Computed values

1. In3Mn2FeO9 (Cmc2_1): PBE+U volume of the unit cell (60 atoms) 731.4 Å³